DFT results

| formula | space group | system | theory | remark | defect formation energy E^f for a mid-gap Fermi level [eV] |
|---|---|---|---|---|---|
| diamond cubic Si | Fd-3m | H on Si's site, in the growth that favours it most | r2SCAN with HSE06 band edges | - | 3.89 |
| monoclinic LiHo3Ge2O8F2 | C2/c, #15 | point defect Zr_Ho, 8f position, fractional coordinates 0.12, 0.29, 0.15, synthesis conditions most favouring the defect | r2SCAN with HSE06 band edges | - | 0.19 |
| monoclinic K4B10O15(OH)4 | C2/c, #15 | point defect Pm_K, 8f position, fractional coordinates 0.22, 0.39, 0.35, synthesis conditions most favouring the defect | r2SCAN with HSE06 band edges | - | 3.75 |
| scheelite SrWO4 | I41/a | O vacancy, in the growth that favours it most | r2SCAN with HSE06 band edges | further charges may be stable | 1.59 |
| trigonal SrMg2Sb2 | P-3m1, #164 | point defect La_Sr, in the growth regime where the defect forms most readily | r2SCAN+rVV10 with HSE06 band edges | - | -0.36 |
| Mg3BiN | Pm-3m | C on Bi's site, in the growth that favours it most | r2SCAN with HSE06 band edges | - | 3.30 |
| α-germanium monosulfide | - | point defect V_Ge, in the growth regime where the defect forms most readily | r2SCAN+rVV10 with HSE06 band edges | - | 0.48 |
| Ge2SeS | Pmc21 | V on Ge's site, site 2b at 0.5 0.36 0.25, in the growth that favours it most | r2SCAN+rVV10 with HSE06 band edges | further charges may be stable | 1.46 |
| triclinic Cu2ZnSnSeS3 | P1, #1 | point defect F_S, 1a site (0.86, 0.87, 0.23), most favorable growth conditions for the defect | r2SCAN with HSE06 band edges | further charges may be stable | 1.25 |
| monoclinic Zn2MoO4(TeO3) | P2_1, #4 | point defect N_O, 2a site (0.5, 0.11, 0.73), most favorable growth conditions for the defect | r2SCAN with HSE06 band edges | - | 3.37 |
| monoclinic hafnium oxide | - | point defect Ta_i, in the growth regime where the defect forms most readily | r2SCAN with HSE06 band edges | - | 3.31 |
| tungstenite (tungsten disulfide) | P6_3/mmc, #194 | point defect Cl_S, in the growth regime where the defect forms most readily | r2SCAN+rVV10 with HSE06 band edges | - | 1.26 |